Simulation summary

AuSn (0001) deposited on MgS (100) by r2SCAN+rVV10 → shortest distance across 2.47 Å
Y3IrGe3 (C2/m) by r2SCAN → wavelength (dip in reflectance) 650 nm, reflectance (dip in reflectance) 40 %
Sr2NiMoO6 (I4/m), (101) surface, ending in half a plane of Ni over O, from the bulk band edges by r2SCAN+U → surface electron affinity 2.40 eV
Ca2InBi6 (C2/m, no. 12) by r2SCAN+rVV10 → band centre from the Fermi level (filled shells, Bi 6p) -2.32 eV